Computed values

RbTaB2O6 (space group Pmn2_1, No. 31) | r²SCAN | E_f: -2.78 eV per atom
AgMg2AlSe4 (space group I-42m) | HSE | theoretical minimum vertical gap between the valence and conduction bands: 2.95 eV | theoretical band gap in the presence of spin-orbit coupling: 2.89 eV
Pt6AuAs (space group Fm-3m, No. 225), constrained to the Pt6AuSb lattice | r²SCAN | avg. NN distance rNN: 2.838 Å | mean bond length between the As site and its 12 nearest neighbours: 2.838 Å
MgRe2N4 (space group Cmm2, No. 35) | HSE | theoretical band gap Eg: 0.98 eV
Ba2TiSnO6 (space group Fm-3m), Ti vacancy, in the growth that favours it most | r²SCAN with HSE06 band edges | ΔEf(q = +4) with the Fermi energy at the VBM: 3.15 eV | ΔEf(q = +1) with the Fermi energy at the VBM: 5.32 eV | ΔEf(q = 0) with the Fermi energy at the VBM: 6.55 eV | ΔEf(q = -1) with the Fermi energy at the VBM: 8.14 eV | ΔEf(q = -2) with the Fermi energy at the VBM: 10.23 eV | ΔEf(q = -4) with the Fermi energy at the VBM: 12.26 eV
SrAu3Sn2 (space group C2/m) | r²SCAN | DOS at EF: 0.30 per eV per atom
SrZrO3 (space group R-3, No. 148) | rigid-ion Morse (force field) | GH: 48.34 GPa | VRH Young's modulus: 127.1 GPa | elastic stiffness c11: 208.6 GPa | elastic stiffness c12: 105.8 GPa | elastic stiffness c13: 73.41 GPa | elastic stiffness c33: 141.7 GPa; vs experiment: SrZrO3 (perovskite, Pnma): Young's modulus = 170 GPa
PtSTe on HfSeS | HSE06 with r²SCAN's spin-orbit shift | theoretical Eg(HfSeS): 1.411 eV | theoretical Eg(PtSTe): 1.230 eV
Sb4Se3 (space group R-3m), holes | HSE06 with spin–orbit coupling | S at carrier concentration 1e+18 cm⁻³ and T = 600 K: 35 μV K⁻¹ | S at carrier concentration 1e+19 cm⁻³ and T = 600 K: 35 μV K⁻¹ | S at carrier concentration 1e+20 cm⁻³ and T = 600 K: 26 μV K⁻¹
K2CuTaSe4 (space group Fddd, No. 70), at T = 300 K | r²SCAN+rVV10 | lattice contribution to the thermal conductivity: 0.64 W m⁻¹ K⁻¹ | lattice thermal conductivity κl in the absence of isotopic disorder: 0.64 W m⁻¹ K⁻¹ | lattice contribution to the thermal conductivity with 100 nm grains: 0.55 W m⁻¹ K⁻¹ | lattice thermal diffusivity: 0.46 mm²/s | heat capacity at constant volume (Cv): 1.39 MJ/(m³ K) | specific-heat-weighted anharmonic phonon linewidth in percent of frequency: 5.9
RbTmO2 (space group R-3m) | r²SCAN (remark: without LO-TO splitting) | highest phonon wavenumber at q = 0 (without LO–TO splitting): 497 cm^-1
PrCo2Si2 (space group I4/mmm, No. 139) | HSEsol | theoretical band gap Eg: 0.00 eV
PdAu5 (space group Cmmm, No. 65), constrained to the NiAu5 lattice | BLYP | electronic density of states near the Fermi level (within about 0.2 eV): 0.307 states/eV per atom
VO2Te (space group C2/m) | r²SCAN+U+rVV10 | elastic modulus c46: 0.5 GPa
Mg2Hg5STe6 (space group Cm, No. 8) | vdW-DF-cx (remark: doubtful: it includes the strain energy of another functional's geometry) | E_f: -0.36 eV per atom
LaCuIn5 (space group P4/mmm) | r²SCAN | Vzz(La): 1.12 ×10²¹ V/m² | La quadrupolar asymmetry parameter ηQ: 0.00 | modulus of the lanthanum nuclear quadrupole coupling e²Qq/h: 5.59 MHz | La NQR frequency ν_NQR (highest line): 1.20 MHz | Vzz(Cu): -0.55 ×10²¹ V/m² | Cu quadrupolar asymmetry parameter ηQ: 0.00
Ca2PuN2 (space group R-3m, No. 166) | r²SCAN+rVV10 | E_f: -1.20 eV per atom
Y2ZnS4 (space group Fd-3m, No. 227), at T = 600 K | r²SCAN | cubic force at classical thermal amplitudes (% of harmonic): 28 | percentage contribution of four-phonon processes to the scattering of heat-carrying phonons: 15 | percentage contribution of tunneling to thermal conductivity: 9
CaZnIn (space group C2/m) | N12 | E_f: -0.30 eV per atom
AgNiAuO4 (space group Imma, No. 74) | r²SCAN | mean Ni spin magnetic moment including the spin polarization it induces: 1.63 μB
Au(001) on an anatase-type TiO2(001) substrate | r²SCAN+rVV10 (remark: this method failed a lab check: a work of adhesion's change between two substrates) | work of separation W_sep: 0.83 J/m2 | work of adhesion (capped at twice the metal surface energy): 0.83 J/m2 | angle of contact: 114 degrees; vs experiment: Au on TiO2: work of adhesion = 0.54 J/m² ((110) face, solid metal particles, ultrahigh vacuum, GISAXS particle shape)
C24H14F12N4O8Rh2 (space group P-1, No. 2) | r²SCAN+rVV10 | dNN(C–H): 1.08 Å | dNN(C–N): 1.17 Å | dNN(C–O): 1.25 Å | dNN(C–F): 1.32 Å | C–C nearest-neighbor distance: 1.36 Å | dNN(Rh–O): 2.03 Å
BaPdSeS (space group P2_1/m, No. 11) | MS2 (remark: doubtful: it includes the strain energy of another functional's geometry) | BaPdS2–BaPdSe2 mixing energy (Cmcm endmembers as reference): 4.969 meV per atom
AgInHfS3 (space group Cmcm, No. 63) | r²SCAN | avg. Bader charge (Ag): 0.23 e | avg. Bader charge (In): 0.86 e | avg. Bader charge (Hf): 2.25 e | avg. Bader charge (S): -1.12 e
CuAu(101) on a NaF(001) substrate | r²SCAN+rVV10 | film–substrate separation: 2.55 Å
TiMo2Se6 (space group P3m1, No. 156) | r²SCAN+D3(BJ) | electronic density of states near the Fermi level (within about 0.2 eV): 0.160 states/eV per atom
Sr3SnAt2 (space group Immm, No. 71) | r²SCAN shifted to the HSE06 gap with spin–orbit coupling | refractive index along the a axis at 589 nm: 2.92 | refractive index n along [010] at λ = 589 nm: 2.88 | n (E ∥ c, λ = 589 nm): 3.13
RhCo6Pt (space group P-6m2, No. 187) | DFT-LDA | electronic density of states near the Fermi level (within about 0.2 eV): 0.993 states/eV per atom | spin polarisation of the electronic states near the Fermi level: -9.12 % | GH: 110.8 GPa | VRH Young's modulus: 290.6 GPa | elastic stiffness c11: 384.6 GPa | elastic stiffness c12: 202.0 GPa
B20 CoSi, (2 0 1) slab, spin polarization neglected | r²SCAN | E_vac − EF: 4.88 eV; vs experiment: CoSi (P213): work function = 4.87 eV (polycrystal)
La2Zn4Ga3Ge (space group P-4m2, No. 115) | r²SCAN | E_f: -0.56 eV per atom
AgPbAsO4 (space group P-1, No. 2) | r²SCAN | density of states effective mass for electrons: 1.1 m0 | conduction band effective density of states Nc at room temperature: 2.9e+19 per cm³ | spacing of the two lowest CBs: 0.53 eV | mh: 3.0 m0 | density of states effective mass of holes: 4.5 m0 | VB effective density of states at room temperature: 2.4e+20 per cm³
SrBiS2F (space group P4/nmm, No. 129) | r²SCAN+rVV10 | density: 5.58 g/cm3 | energy relative to competing phases: -6 meV per atom | E_coh per atom: 4.33 eV per atom